Calculations on ThMn2Ge2 (I4/mmm) with r2SCAN yield a total spin moment per formula unit of 0.00 μB.

With HSE06, we obtain for Mn3Co4Sn (I4/mmm) a magnetic moment of 18.27 μB per formula unit.

With r²SCAN+rVV10, we obtain for InPO4 (I41/amd) a total magnetic moment of 0.00 μB per formula unit.

Calculations on Ta2Ni3Ru3 (Pmmm) with r2SCAN (remark: the magnetic order is undecided) yield a net moment per formula unit of 0.45 μB.

Calculations on K14TlY10Sc5S30 (C2) with r2SCAN yield a total spin moment per formula unit of 0.00 μB.

With r2SCAN, we obtain for CuPt-ordered Ga2AsP a net magnetic moment per formula unit of 0.00 μB.

Calculations on CaSeO4·2H2O (C2/c) with r²SCAN+rVV10 yield a magnetic moment of 0.00 μB per formula unit.

Calculations on BaNiAlSi2 (P4/nmm) with r2SCAN yield a total magnetic moment of 0.00 μB per formula unit.

With r2SCAN, we obtain for Ta9Au8C6 (P-3) a total spin moment of 0.00 μB per formula unit.

With r²SCAN+rVV10, we obtain for Lu4GaS3 (I4/mmm) a total spin moment of 0.00 μB per formula unit.

With HSE06, we obtain for BiH3F6 (R3) a total spin moment of 0.00 μB/formula unit.

Calculations on Pd6FeAl2 (Fmmm) with PBEsol (remark: another spin order may be lower) yield a net moment per formula unit of 3.72 μB.

Calculations on Ni7Sn (P-6m2) with AM05 yield a total spin moment of 2.32 μB/formula unit.

Calculations on Sc2GaTiO5 (Cm) with r²SCAN+U (remark: the magnetic order is undecided) yield a net moment of 0.1 μB/formula unit.

With vdW-DF2, we obtain for Ni2CoCuIn2 (P3m1) (remark: another spin order may be lower) a magnetic moment per formula unit of 0.61 μB.

With HSE06, we obtain for La2MnIr2 (C2/m) a magnetic moment of 0.00 μB/formula unit.